First-principles data

| Compound | Symmetry | System | Method | Remark | Result | expt. |
|---|---|---|---|---|---|---|
| VMoN2 | P-6m2 | (11-20) surface, 8.4 Å film | HSE12s | - | calculated band gap 0.00 eV | - |
| monoclinic LaBi3Mo4N12 | C2, No. 5 | - | DFT (r2SCAN) | - | hole mass (harmonic mean over directions) 1.052 m_e | - |
| tetragonal HgAl2Po4 | I-4, No. 82 | +2% (001) biaxial strain | HSE12s | - | calculated band gap 0.84 eV | - |
| Zn2SiO4 | R-3 | - | DFT (r2SCAN) | - | magnetic moment 0.00 μB per atom | - |
| Hf6AuIn | Pm-3 | - | DFT (r2SCAN) | - | calculated band gap with spin-orbit coupling 0.00 eV | - |
| BaTe3 | P-421m | (201) surface | DFT (r2SCAN) | perhaps lowered by a distortion | surface energy 0.33 J/m² | - |
| monoclinic HgC4N2H4Br2 | C2/m, No. 12 | - | r2SCAN+rVV10 | - | layer electron affinity 4.00 eV; layer thickness between outermost nuclei 4.12 Å; layer spacing in the crystal 6.11 Å; shortest contact between layers 2.74 Å | - |
| 211 MAX phase Ti2AlC | - | - | DFT (r2SCAN) | - | quadrupole coupling size (Al) 16.0 MHz; highest NQR line (Al) 4.80 MHz; field gradient Vzz (C) 0.31 ×10²¹ V/m²; field gradient's asymmetry (C) 0.00 | - |
| Ge-III | - | -1.5% (001) biaxial strain | hybrid DFT (HSE06) | - | lattice constant a 5.849 Å; lattice constant c 7.137 Å; density 5.928 g/cm³; mean distance to the nearest neighbour 2.460 Å; shortest distance from Ge to its first shell of neighbours 2.460 Å; longest distance from Ge to its first shell of neighbours 2.500 Å | Ge (γ, tP12, P43212): density = 5880 kg/m³ (metastable, decompressed from high pressure); unstrained Ge (γ-Ge, tetragonal, P43212): a = 5.93, c = 6.98 Å (decompressed from β-Ge) |
| alpha-V2O5 | - | - | DFT-PBEsol | - | lowest optical phonon at the zone centre (negative if imaginary) 63.05 cm⁻¹; mean electronic relative permittivity 5.459; long-wavelength refractive index (mean over directions) 2.337 | electronic permittivity = 4, refractive index = 2.42 |
| monoclinic NaCa2GdFe4Ti8O24 | Pm, No. 6 | - | r2SCAN+U | - | bulk modulus 171 GPa | - |
| tetragonal Ba2ScAuO4 | P4/mmm, No. 123 | - | DFT-PBEsol | - | lowest optical phonon at the zone centre (negative if imaginary) 67.52 cm⁻¹; mean electronic relative permittivity 4.963; long-wavelength refractive index (mean over directions) 2.228; birefringence (extraordinary less ordinary index) 0.158 | - |